According to PBEsol, Ba10SbP7 [C2] has a unit cell volume of 1164 Å³ and a number of formula units Z of 2. According to rev-vdW-DF2, cubic ammonium fluosilicate has a unit cell volume (Z = 4) of 548.8 Å³. According to PBEsol, Y2ScInN4 [R-3m] has a unit cell volume (hexagonal axes, 24 atoms) of 313.5 Å³. At the r2SCAN+rVV10 level, Be2Ge2As3P [C2] shows a cell volume V of 304.6 Å³, a number of formula units Z of 2 and a volume per atom of 19.04 Å³. At the PBEsol level, hafnium(IV) oxide [P42/nmc] shows a cell volume of 65.38 Å³, a number of formula units Z of 2 and a volume per atom of 10.90 Å³. At the MS1 level, Ca4Te3O [Pm-3m] shows a unit-cell volume of 237.1 Å³ and a number of formula units Z of 1. At the GFN1-xTB (tight binding) level, ZrSi5N8 [I-4] shows a cell volume (Z = 2) of 308.7 Å³ and a volume per atom of 11.02 Å³. According to PBEsol, beta-Mg3As2 [P-3m1] has a unit-cell volume of 105.0 Å³, a number of atoms in the cell of 5 and a volume per atom of 21.01 Å³. At the r2SCAN+rVV10 level, (CO2)(SO2F2) [P-421m] shows a cell volume (16 atoms) of 219.4 Å³. At the MACE-MPA-0 (machine-learned potential) level, WFe3 [Pm-3m] shows a conventional cell volume of 46.48 Å³ and a number of formula units Z of 1. According to r²SCAN, MnCuGa2 [P4/mmm] has a cell volume of 54.16 Å³ and a number of formula units Z of 1. At the r2SCAN+D3(BJ) level, TaNbW4 [P-3m1] shows a cell volume of 97.60 Å³, a number of formula units Z of 1 and a volume per atom of 16.27 Å³. At the PET-OMat-S (machine-learned potential) level, In2SbAs [R3m] shows a unit cell volume (hexagonal axes) of 793.4 Å³ and a number of formula units Z of 6. According to r2SCAN+U, Na2Co(CO3)2 [R-3] has a unit cell volume (hexagonal axes) of 343.5 Å³ and a number of atoms in the cell of 33. According to r²SCAN, TaZrTi2Si8 [Amm2] has a unit cell volume of 358.3 Å³ and a number of atoms in the cell of 24. At the r2SCAN+U level, CoFeF6 [P-1] shows a volume of the unit cell of 98.80 Å³, a number of atoms in the cell of 8 and a volume per atom of 12.35 Å³. According to r2SCAN+rVV10, C6H12N2O3 [P-1] has a cell volume V (46 atoms) of 368.9 Å³ and a volume per atom of 8.020 Å³. According to r²SCAN, baria [I4/m] has a conventional cell volume (Z = 8) of 505.0 Å³. According to r2SCAN+D4, Ga4Se3S [P3m1] has a volume of the conventional unit cell of 191.6 Å³ and a number of formula units Z of 1. At the PET-OMat-S (machine-learned potential) level, PdSn [P63/mmc] shows a volume of the unit cell (Z = 2) of 82.88 Å³. At the HSE06 level, RuCuC5N6O [I4mm] shows a volume of the unit cell (28 atoms) of 599.4 Å³. According to PBE+D3(BJ), vanadium trifluoride oxide [P21/c] has a unit cell volume of 278.8 Å³, a number of atoms in the cell of 20 and a volume per atom of 13.94 Å³. According to HSEsol, NaScTe2 [P63/mmc] has a unit-cell volume of 228.1 Å³, a number of atoms in the cell of 8 and a volume per atom of 28.52 Å³. At the PBEsol level, ZrRuSn [P-62m] shows a volume of the unit cell (9 atoms) of 164.9 Å³ and a volume per atom of 18.33 Å³.